crystal; theory; Mn quadrupolar coupling constant CQ (absolute value) [MHz]; highest-frequency Mn NQR line [MHz]; main component Vzz of the EFG tensor at Sn [×10²¹ V/m²]; asymmetry parameter η of the Sn EFG tensor; main component Vzz of the EFG tensor at S [×10²¹ V/m²]; asymmetry parameter η of the S EFG tensor
stannite copper manganese tin sulfide; DFT-r2SCAN; 7.03; 2.11; 0.085; 0.82; 11.3; 0.04